Simulation summary

Crystal  Symmetry  System  Method  Remark  Result  experimental value
BaAu2Se2  I41/amd  (001) surface, ending in Se over half a plane of Ba and 2 Au, from the bulk band edges  HSE06  -  surface electron affinity χ 2.93 eV  -
Ba2CoB2O6  C2/m, #12  (100) surface, film 8.3 angstroms in thickness  r²SCAN  not the ground state  surface electron affinity χ 1.41 eV  -
La5Gd3O12  P1, #1  (001) surface, La3GdO6-terminated, with LaO2 and La2O beneath, from the bulk band edges  HSE06  -  surface electron affinity χ 0.16 eV  -
Sr3ZnO4  Cmmm, #65  (201) surface, O-terminated, with Sr3ZnO2 beneath, from the bulk band edges  HSE06  -  surface electron affinity χ 1.62 eV  -
In3GaSb4  I-42m, #121  (101) surface, In-terminated, with Sb beneath, from the bulk band edges  HSE06  -  surface electron affinity χ 4.38 eV  -
Sb4SiTe7  P-3m1, #164  (0001) surface, Te-terminated, with Sb, Te and Sb beneath, from the bulk band edges  HSE06  -  surface electron affinity χ 4.13 eV  -
Nd2Mn3Sb4S12  P-1, #2  (001) surface, Sb-terminated, with S beneath, from the bulk band edges  r²SCAN  4f levels left out  surface electron affinity χ 3.03 eV  -
C16H20CoN14S2  P-1, #2  (101) surface, S-terminated, with H, half a plane of H4N2, 2 C, C2HN and H beneath, from the bulk band edges  HSE06  -  surface electron affinity χ 2.34 eV  -
Sb2SeTe2  P21/m, #11  sheet, 2-layer-thick film  TASK  -  surface electron affinity χ 3.95 eV  -
C8H4O4Sn  C2  (20-1) surface, ending in H (out of HC) over HO (out of HCO), C, C (out of HCO), C (out of HC) and C, from the bulk band edges  HSE06  -  surface electron affinity χ 3.26 eV  -
double perovskite Ca2ScOsO6  -  (010) surface, film 11.2 angstroms in thickness  PBEsol  not the ground state  surface electron affinity χ 4.44 eV  -
BaGaAlTe4  P4/nbm, #125  (100) surface, film 12.6 angstroms in thickness  r²SCAN  -  surface electron affinity χ 3.92 eV  -
δ-TaNO  -  (100) surface, film 7.8 angstroms in thickness  PBEsol  -  surface electron affinity χ 4.50 eV  -
Ga7AlAs8  F-43m, #216  (100) surface, terminated by half a plane of Ga, with 4 As beneath, from the bulk band edges  r²SCAN  -  surface electron affinity χ 3.80 eV  -
CsPb(CO3)F  P-6m2  (10-10) surface, ending in PbF over O, from the bulk band edges  r²SCAN  -  surface electron affinity χ 2.16 eV  -
alpha-Zn2V2O7  C2/c  (111) surface, ending in O over O, O and ZnV2O, from the bulk band edges  HSE06  -  surface electron affinity χ 5.16 eV  -
Hf2Pt2InSb  I-42d, #122  (101) surface, Pt-terminated, with HfSb beneath, from the bulk band edges  HSE06  -  surface electron affinity χ 3.36 eV  -
ZnIn2SnP4  I-42m, #121  (110) surface, ZnSnP2-terminated, with P beneath, from the bulk band edges  r²SCAN  -  surface electron affinity χ 4.38 eV  -
PbAt2  P63mc, #186  sheet, 1-layer  PBEsol  -  surface electron affinity χ 3.92 eV  -
C4H20MnN4O18V6  P-1, #2  (001) surface, terminated by O (out of V2OH), with V, half a plane of O, O, OH, OH2, CH, V2H (out of V2OH) and CNH beneath, from the bulk band edges  HSE06  -  surface electron affinity χ 5.61 eV  -
NaP15  P-1, #2  (1-10) surface, terminated by half a plane of P, with 2 P, 2 P, P, half a plane of P and 2 P beneath, from the bulk band edges  r²SCAN+rVV10  -  surface electron affinity χ 4.38 eV  -
Pb5Se2Te3  Immm, #71  (100) surface, film 6.7 angstroms in thickness  HSE06  doubtful: the cells may differ in a second way, such as a distortion that only some of them made, so their differences needn't come from the stated change  surface electron affinity χ 4.01 eV  -
AsTeS2  P1, #1  (010) surface, S-terminated, with AsTe beneath, from the bulk band edges  HSE06  -  surface electron affinity χ 4.02 eV  -
TmNiBi  F-43m, #216  (100) surface, TmBi-terminated, with Ni beneath, from the bulk band edges  HSE06  4f levels left out  surface electron affinity χ 3.11 eV  -
SiO2  Cc, #9  (001) surface, terminated by half a plane of O, with Si, O and O beneath, from the bulk band edges  r²SCAN  -  surface electron affinity χ 4.19 eV  SiO2 (amorphous): surface electron affinity 0.9 eV (300 K, approximate)
Ga4AlN3P2  C2  (100) surface, 11.5 Å film  r²SCAN  -  surface electron affinity χ 4.86 eV  -
BaSnGeO5  C2/c, #15  (100) surface, O-terminated, with O and BaSnGeO beneath, from the bulk band edges  r²SCAN  -  surface electron affinity χ 3.66 eV  -
Cd3BeSe4  P-43m, #215  (100) surface, terminated by half a plane of Cd, with 2 Se beneath, from the bulk band edges  HSE06  -  surface electron affinity χ 3.76 eV  -
BeAs2  C2/c, #15  (11-1) surface, Be3As3-terminated, with 4 As beneath, from the bulk band edges  r²SCAN  -  surface electron affinity χ 4.20 eV  -
ScBiTe3  -  neutral Sc vacancy in a sheet, 35-atom cell  r²SCAN  doubtful  electron affinity χ 5.80 eV  -
InTa3O9  P21/m  (102) surface, ending in 2 O over O, from the bulk band edges  r²SCAN  -  surface electron affinity χ 3.96 eV  -
CaPbO3  Pnma, #62  (100) surface, terminated by 2 O, with CaO beneath, from the bulk band edges  r²SCAN  -  surface electron affinity χ 5.57 eV  -